## NiLaO3 (R-3c)
HSE06 hybrid DFT results
cell volume (hexagonal axes): 330.0 Å³
number of formula units Z: 6

## Pt2MoSi3 (Pmc21)
DFT (PBE) results
volume of the conventional unit cell: 179.5 Å³
number of formula units Z: 2